Calculated properties

Task: estimate the HSE06 result for LiCaBi in #62.
Answer: total moment μ_tot 0.00 μB per formula unit

Task: estimate the r2SCAN+rVV10 result for KAlGe₃O₈ in #84.
Answer: total moment μ_tot 0.00 μB per formula unit

Task: estimate the PBEsol result for CaHf(BO₃)₂ in #148.
Answer: total moment μ_tot 0.00 μB per formula unit

Q: What does r²SCAN give for Rh₅Ga₂Ge in #55?
A: The total moment μ_tot is 0.00 μB per formula unit.

Q: What does r²SCAN give for Ta6MoN7 in P31?
A: The total moment μ_tot is 0.00 μB per formula unit.

Task: estimate the PBEsol result for Mn₅Al₂ in #166 (remark: doubtful).
Answer: total moment μ_tot 0.29 μB per formula unit

Task: estimate the r2SCAN+rVV10 result for CsScP2Se6 in P312.
Answer: total moment μ_tot 0.00 μB per formula unit

Task: estimate the r²SCAN result for FePt3 in Cmmm.
Answer: total moment μ_tot 4.4 μB per formula unit

Q: What does r²SCAN give for UCo2Ni3 in R3m?
A: The total moment μ_tot is 2.03 μB per formula unit.

Task: estimate the r²SCAN result for Cr₆AlSi in #123 (remark: doubtful; another spin order may be lower).
Answer: total moment μ_tot 5.00 μB per formula unit

Q: What does MVS give for PdCoAu6 in I4/mmm (remark: another spin order may be lower)?
A: The total moment μ_tot is 2.19 μB per formula unit.

Q: What does r2SCAN+U give for Ca2NiWO6 in P21/c?
A: The total moment μ_tot is 0.00 μB per formula unit.

Task: estimate the r²SCAN result for Zr8FeIr3 in C222.
Answer: total moment μ_tot 0.00 μB per formula unit

Task: estimate the r²SCAN result for Hg₃GeO₄ in #1.
Answer: total moment μ_tot 0.00 μB per formula unit

Task: estimate the r2SCAN+rVV10 result for 1T-moly disulfide.
Answer: total moment μ_tot 0.00 μB per formula unit

Task: estimate the WC result for B2 CoFe.
Answer: total moment μ_tot 4.54 μB per formula unit

Q: What does r²SCAN give for Yb₂InSn₂ in #100?
A: The total moment μ_tot is 0.00 μB per formula unit.

Q: What does PBE give for L10 NiFe?
A: The total moment μ_tot is 3.23 μB per formula unit.

Task: estimate the r²SCAN result for MnGaH₃ in #221.
Answer: total moment μ_tot 3.88 μB per formula unit